TaRuAs (F-43m) / DFT-r2SCAN / distance to the next valence band 0.00 eV
RbTmSnI6 (P312) / r²SCAN+rVV10 / distance to the next valence band 0.65 eV
TcAlGe (I4mm) / DFT-r2SCAN / distance to the next valence band 0.77 eV
Mg$_{2}$UTeO$_{8}$ (Cmmm) / DFT-r2SCAN / distance to the next valence band 0.36 eV
yttrium trihydroxide (Y(OH)$_{3}$) (R-3) / DFT-r2SCAN / distance to the next valence band 0.00 eV
Cs2AgAuCl6 (I4/mmm) / r²SCAN+rVV10 / distance to the next valence band 1.11 eV
CaHfSiO$_{5}$ (C2/c) / DFT-r2SCAN / distance to the next valence band 0.03 eV
RbHg$_{2}$InTe$_{4}$ (I222) / r²SCAN+rVV10 / distance to the next valence band 0.04 eV
Ca$_{2}$Al$_{3}$O$_{6}$F (P-1) / DFT-r2SCAN / distance to the next valence band 0.00 eV
Cs$_{3}$K$_{2}$TcO$_{6}$ (C2/m) / DFT-r2SCAN / distance to the next valence band 0.00 eV
CsCuZrSe3 (Cmcm) / r²SCAN+rVV10 / distance to the next valence band 0.23 eV
C$_{10}$H$_{18}$O$_{4}$ (P-1) / r²SCAN+rVV10 / distance to the next valence band 0.73 eV
needle-like strontium hafnium selenide (Pnma) / r²SCAN+rVV10 / distance to the next valence band 0.00 eV
AuGaS$_{2}$ (I-42d) / DFT-r2SCAN / distance to the next valence band 0.23 eV
NaInSiS4 (Cmcm) / DFT-r2SCAN / distance to the next valence band 0.22 eV
Zr$_{3}$SnO$_{8}$ (I-42m) / DFT-r2SCAN / distance to the next valence band 0.00 eV